DFT results

Formula  Symmetry  Case  Theory  Result
cobalt dititanate (CoTi2O5)  C2/c  -  r2SCAN+U  electron mass (at 9° from c) 1.9 m_e; electron mass (at 9° from the normal to the bc plane) 8.5 m_e; electron mass (along b) 19 m_e
La3FeInS7  P63  300 K  r2SCAN  frequency below which heat is carried in 100 nm grains (50%) 35 cm-1; frequency below which heat is carried in 100 nm grains (90%) 118 cm-1
chalcopyrite BeGeAs2  -  300 K  r2SCAN  frequency below which heat is carried (50%) 56 cm-1; frequency below which heat is carried (90%) 131 cm-1
CdIn  Cmcm  -  r2SCAN  bulk modulus 46 GPa
palladium diselenide (PdSe2)  R-3m  -  r2SCAN+rVV10  absorption of a small sphere in water (400 to 700 nm) 14 μm²/μm³; absorption of a small sphere in water (700 to 1350 nm) 3.7 μm²/μm³
junction between AlAs0.75Sb0.25 and GaAs0.75Sb0.25 on a (001) AlP0.5Sb0.5 substrate  -  -  HSE06 with spin–orbit coupling  electron barrier from the first layer into the second -0.329 eV; hole barrier from the first layer into the second -0.502 eV; calculated first layer's gap 1.591 eV; calculated second layer's gap 0.761 eV
MgAg9Zn2  P4/mmm  -  r2SCAN  field gradient Vzz (Mg) 0.14 ×10²¹ V/m²; field gradient's asymmetry (Mg) 0.00; quadrupole coupling size (Mg) 0.662 MHz; highest NQR line (Mg) 0.198 MHz; field gradient Vzz (Zn) -0.14 ×10²¹ V/m²; field gradient's asymmetry (Zn) 0.00
Li3Fe2HP4O14  P-1  -  r2SCAN+U  hole mass (along b) 34 m_e
Pd2B  Pnnm  nickel incorporated on the palladium sublattice, dopant: Ni, 25%  BEEF-vdW  density of states within about 0.4 eV of the Fermi level 0.299 states/eV per atom
Sr2Zn3As2O2  I4/mmm  -  r2SCAN  bulk over shear modulus 1.61; longitudinal sound speed 4.86 km/s; transverse sound speed 2.83 km/s; mean sound speed 3.14 km/s; Debye temperature 360 K; minimum lattice thermal conductivity 0.87 W/(m K)
Y4AgGa3  P4/mmm  -  r2SCAN  bulk modulus 71 GPa
La2TeI2  R-3m  -  r2SCAN+rVV10  mean Bader basin volume (La) 24.9 Å³; mean Bader basin volume (Te) 41.6 Å³; mean Bader basin volume (I) 50.4 Å³